1. tetragonal Ba2CuInO3S (P4/nmm, No. 129), +4.5% shear strain between [110] and [001]: SCAN+rVV10 shear stress 2.064 GPa